Within r2SCAN meta-GGA, CaNd3Sc4Te8 (space group P-3m1) (remark: 4f moments left out) is found to have a total spin moment of 0.00 μB per formula unit.
Within r2SCAN meta-GGA, tetragonal Fe5Mn2Ta (space group I4/mmm, tetragonal) is found to have a total spin moment of 0.00 μB per formula unit.
Cs2CrPu2Se6 (space group C2/m) was studied in r2SCAN+rVV10, where its total spin moment equals 12.00 μB per formula unit.
Within DFT-LDA, orthorhombic Ni5Pt3PdFe3 (space group Pmmm, orthorhombic) (remark: another spin order may be lower) is found to have a total spin moment of 13.49 μB per formula unit.
Within r2SCAN meta-GGA, tetragonal NiZr4Si (space group P4/mcc, tetragonal) is found to have a total spin moment of 0.00 μB per formula unit.
Within HSE06 hybrid DFT, orthorhombic Fe3Mn2 (space group Fmmm, orthorhombic) (remark: doubtful: it relaxed to a cell whose proportions differ from the given one's by over 8%; another spin order may be lower) is found to have a total spin moment of 17.41 μB per formula unit.
triclinic As8Te3S9 (space group P-1, triclinic) was studied in HSE06+D3, where its total spin moment equals 0.00 μB per formula unit.
Within DFT (PBE), tetragonal NiCoHfSi2 (space group I-4m2, tetragonal) (remark: other calculations of this phase find no net moment) is found to have a total spin moment of 0.75 μB per formula unit.